At the r²SCAN level, celsian (barium aluminosilicate) shows a ρ_calc of 3.37 g/cm^3, an E_hull (compound itself excluded from the hull) of -51 meV/atom and a cohesive energy Ec of 6.45 eV atom⁻¹. When it is measured, the density is 3.4 g/cm³ (celsian, specific gravity).
According to isotropic Eliashberg theory in r²SCAN, LiSn4Se8 (F-43m) has an isotropic Eliashberg Tc of 0.6 K.
At the r²SCAN+rVV10 level, monoclinic Cs3H(SH)2 (C2/m) shows a heat of formation of -0.78 eV atom⁻¹.
According to r²SCAN, trigonal CsTl2F3 (P31) has a ρ_calc of 6.75 g/cm^3, an E_hull (compound itself excluded from the hull) of 22 meV/atom and a cohesive energy Ec of 3.44 eV atom⁻¹.